First-principles data

titanium vanadium nitride Ti₃VN₄ (Pm-3m); r2SCAN; bulk modulus K: 289 GPa